DFT results

As2Bi4S3 [P-3m1, No. 164] by r2SCAN+rVV10 -> E_f -0.2 eV per atom
AgCaF6La [P3, No. 143] by DFT (r2SCAN) -> E_hull 15 meV per atom, cohesive energy 5.23 eV per atom, ρ_calc 5.38 g/cm^3
CoNi8Pd3 [C2/m, No. 12] by hybrid DFT (HSE06) -> electronic density of states near the Fermi level (within about 0.4 eV) 0.227 states/eV per atom, spin polarisation in the vicinity of the Fermi level -5.63 %, maximum local spin moment 2.287 μ_B
FeRuZr2 [Fm-3m, No. 225] by DFT (r2SCAN) -> bulk modulus B_0 161 GPa
ordered LiMg0.5Hg0.5F3 [R3, No. 146], uniaxial strain ∥ [0001]: +3% by DFT (PBEsol) -> static dielectric constant ε_0 10
AsRh2Sn [P21/c, No. 14] by DFT (r2SCAN) -> ρ × λ (worst axis) 86.0 ×10⁻¹⁶ Ω m²
F9Fe3Tl [Amm2, No. 38] by r2SCAN+U -> E_hull 6 meV per atom, ρ_calc 4.64 g/cm^3, DFT+SOC formation energy -2.507 eV per atom
Fm-3m PbS(100) grown on R-3c TeO3(10-11) by r2SCAN+rVV10 with HSE06 band edges -> barrier height for holes going from the film to the substrate 3.53 eV
Al5C3N [P63/mmc, No. 194], at a temperature of 300 K by DFT (r2SCAN) -> phonon thermal conductivity along the a axis 17 W/(m·K), lattice thermal conductivity along the b axis 17 W/(m·K), lattice thermal conductivity κ_l in the c direction 16 W/(m·K)
rutile TaO2 [P42/mnm] by DFT (r2SCAN) -> imaginary part of the dielectric constant due to interband transitions at 3 eV 0.29, imaginary part of the dielectric constant due to interband transitions at 5 eV 3.0
Gd2Ru2O7 [Fd-3m], O migration by the vacancy mechanism, charge: -2, path: the easiest by r2SCAN on a learned potential's paths -> diffusion energy barrier 0.80 eV
AuCuNNi2 [P4/mmm, No. 123] by DFT (r2SCAN) -> N(E_F) including spin-orbit coupling 0.48 per eV per atom